Sc$_{2}$LiCs$_{3}$Cl$_{9}$ (space group P$\bar{3}$m1, no. 164); HSE06; theoretical bandgap E$_{g}$ for a single spin orientation: 5.70 eV
Tc$_{2}$ScHgO$_{8}$ (space group P$\bar{3}$m1, no. 164); HSE06; theoretical bandgap E$_{g}$ for a single spin orientation: 1.70 eV
Ni$_{2}$MnFe$_{3}$P$_{6}$O$_{24}$ (space group R3, no. 146); HSE06; theoretical bandgap E$_{g}$ for a single spin orientation: 3.54 eV
PaMn$_{3}$Se$_{6}$ (space group R3, no. 146); HSE06; theoretical bandgap E$_{g}$ for a single spin orientation: 2.76 eV
ZrFeKS$_{3}$ (space group Cmcm, no. 63); HSE06; theoretical bandgap E$_{g}$ for a single spin orientation: 1.73 eV
FeMnN$_{2}$ (space group I$\bar{4}$2d, no. 122); HSE06; theoretical bandgap E$_{g}$ for a single spin orientation: 2.49 eV
Tl2Mn2CrS6 (space group C2/m); HSE06; theoretical bandgap E$_{g}$ for a single spin orientation: 1.96 eV
PtNdRa$_{2}$O$_{6}$ (space group Fm$\bar{3}$m, no. 225); HSE06 (remark: 4f levels left out); theoretical bandgap E$_{g}$ for a single spin orientation: 4.17 eV